compound & symmetry & method & result \\
\hline
Y2Zr4Ga3C3 & #15 & r2SCAN meta-GGA & field gradient Vzz (Y) 4.76 ×10²¹ V/m²; field gradient's asymmetry (Y) 0.11 \\
CdSb2H4F16 & #2 & r2SCAN+rVV10 & field gradient Vzz (Cd) -5.14 ×10²¹ V/m²; field gradient's asymmetry (Cd) 0.55; field gradient Vzz (Sb) -9.82 ×10²¹ V/m²; field gradient's asymmetry (Sb) 0.68; quadrupole coupling size (Sb) 129 MHz; highest NQR line (Sb) 36.0 MHz \\
Nb2CrRu & #123 & r2SCAN meta-GGA & field gradient Vzz (Nb) -0.39 ×10²¹ V/m²; field gradient's asymmetry (Nb) 0.00; quadrupole coupling size (Nb) 2.99 MHz; highest NQR line (Nb) 0.499 MHz; field gradient Vzz (Cr) 2.03 ×10²¹ V/m²; field gradient's asymmetry (Cr) 0.00 \\
MnFeSb & Pnma & r2SCAN meta-GGA & field gradient Vzz (Mn) -5.61 ×10²¹ V/m²; field gradient's asymmetry (Mn) 0.03; quadrupole coupling size (Mn) 44.7 MHz; highest NQR line (Mn) 13.4 MHz; field gradient Vzz (Fe) -2.90 ×10²¹ V/m²; field gradient's asymmetry (Fe) 0.09 \\